TaPt8 [I4/mmm] by PET-OMat-S (machine-learned potential) => frequency of the lowest Γ-point optical mode (negative values denote imaginary frequencies) 89.63 1/cm
O0.625Al0.25Si0.125 glass, F(i) by HSE06 (remark: this method missed its lab check; a learned potential made the glass; HSE06 spreads holes too much in silica; only 2 of 6 sites gave a value) => 1σ site-to-site variation in the vertical trap level above E_V, charge state change 0 to -1 0.04 eV
Sr3Pd2As3 [Cmcm], gap: HSE06 by Meep, on r²SCAN => mask's best-focus shift between two pitches 6.9 nm, image contrast of the mask's dense lines 96.6 %
O0.5714In0.1429Ga0.1429Zn0.1429 glass, As(Ga), site-averaged by HSE06 (remark: this method failed its lab check; a learned potential made the glass; often metastable) => double donor level (2+/+) above E_v 2.93 eV, double donor level (2+/+) below E_c -0.17 eV
lanthanum fluoride selenide [P63/mmc], La(i), in the growth limit that most favours this defect by r²SCAN with HSE06 band edges (remark: further charges may be stable) => midgap formation energy 2.25 eV
La2Fe2O5S2 [C2/m] by r²SCAN => VB1–VB2 splitting in the spin channel of the VBM 0.13 eV
Tl2ThBr4Cl2 [C2/m] by r²SCAN+rVV10 => average Bader volume of Tl 33.4 Å3, average Bader volume of Th 20.4 Å3, average Bader volume of Br 37.2 Å3, average Bader volume of Cl 32.6 Å3
Pt2CuIn4 [R-3m] by r²SCAN => n(Pt 5d) per atom summed over filled states 9.1, centroid of the occupied Pt 5d PDOS (E_F = 0) -3.42 eV, n(Cu 3d) per atom summed over filled states 9.7, centroid of the occupied Cu 3d PDOS (E_F = 0) -2.93 eV, n(In 5s) per atom summed over filled states 1.2, centroid of the occupied In 5s PDOS (E_F = 0) -5.51 eV
amorphous Ga2O3/GaSb by r²SCAN with hybrid band edges (remark: a learned potential made the glass; this method failed its lab check) => conduction band offset E_c(Ga2O3) − E_c(GaSb) -0.024 eV, valence band offset E_v(GaSb) − E_v(Ga2O3) 4.194 eV
ScAlGe [Cmcm] by r²SCAN => ε_2^inter(0.5 eV) 20, ε_2^inter(0.75 eV) 25, ε_2^inter(1 eV) 31, ε_2^inter(1.25 eV) 27, ε_2^inter(1.5 eV) 26, ε_2^inter(2 eV) 22
Sn3GeTe4 [R3m] by r²SCAN+SOC (remark: The undoped crystal's own electrons and holes change the coefficient by 10 μV/K or more up to 10¹⁸ per cm³ at 300 K, up to 10¹⁹ at 600 K and up to 10¹⁹ at 900 K, and the second set's often at heavier doping and lower temperature too. Those values hang on the gap, and on giving electrons and holes the same relaxation time. r2SCAN usually makes a gap too narrow. HSE06 gives these bands a gap of 0.17 eV) => 300 K thermoelectric power (TEP) without doping 67 uV/K, 600 K thermoelectric power (TEP) without doping 95 uV/K, 900 K thermoelectric power (TEP) without doping 105 uV/K
V2Tl [I4/mmm] by MACE-MPA-0 (machine-learned potential) => c44 58.79 GPa, Poisson's ratio from the Hill-averaged bulk and shear moduli 0.321, aggregate compressional wave velocity V_P 4.263 km/s, transverse elastic wave velocity in the polycrystal 2.188 km/s, elastic Debye temperature θ_D 287.6 K
Y4GaSn [C2/c], 119Sn Mössbauer effect by r²SCAN => tin isomer shift referenced to SnO2 or CaSnO3 1.78 mm/s, electric quadrupole splitting at the tin nucleus -1.03 mm/s, EFG V_zz (Sn) 12.4 ×10²¹ V/m²
MnAl2Si [P42nm] by Meep, on r²SCAN with the gap of HSE06 => extinction ratio of the wire grid at 365 nm 47.1 dB, wire-grid transmittance T at λ = 365 nm 53 %
P-3m1 La2O3(01-11)/P-3m1 Ge2As2Te5(0001), lattice match 2 by r²SCAN+rVV10 with HSE06 band edges => valence band offset E_v(La2O3) − E_v(Ge2As2Te5) -1.65 eV, conduction band offset E_c(La2O3) − E_c(Ge2As2Te5) 3.18 eV
NbSeCl3 [P2/c] by r²SCAN+rVV10 and r²SCAN => frequency of the most intense IR-active phonon 327 1/cm, highest infrared intensity among the vibrational modes 212 km/mol, total intensity of the IR-active modes 773 km/mol, highest infrared-active longitudinal optical mode frequency 379 1/cm
R-3c Ga2O3(10-11)/C2/c MgGeO3(110) by r²SCAN+rVV10 with HSE06 band edges => valence band offset E_v(Ga2O3) − E_v(MgGeO3) -0.15 eV, conduction band offset E_c(Ga2O3) − E_c(MgGeO3) -0.11 eV
C16H14N2OS2 [C2] by r²SCAN+rVV10 => n(C 2p) per atom summed over filled states 2.8, centre of gravity of the occupied C 2p states with respect to the top of the valence band -4.88 eV, n(H 1s) per atom summed over filled states 0.7, centre of gravity of the occupied H 1s states with respect to the top of the valence band -5.40 eV, n(O 2p) per atom summed over filled states 4.6, centre of gravity of the occupied O 2p states with respect to the top of the valence band -3.47 eV
Y2NiP [Amm2] by HSE12s => mean density of states in a window of roughly ±0.2 eV centred on E_F 0.619 states/eV per atom, Fermi-surface average of v_F 3.029 10⁵ m/s
Ag3Au4Ga [Immm] by r²SCAN => avg. Im ε_inter for λ from 800 to 2500 nm 35
K2CdNiF6 [Fm-3m] by r²SCAN+U => mean local plus induced spin moment per Ni atom 2 μB
Li2AmF6 [P-31m] by r²SCAN => saturation magnetisation μ_0M_s 0.55 T
scheelite-type yttrium orthovanadate, Si(V) by r²SCAN with HSE06 band edges (remark: further charges may be stable) => acceptor level (0/-) above E_v 1.28 eV, acceptor level (0/-) below E_c 3.12 eV
Ta3Cr5 [P4/mmm] by r²SCAN => ΔE_f 0.16 eV/atom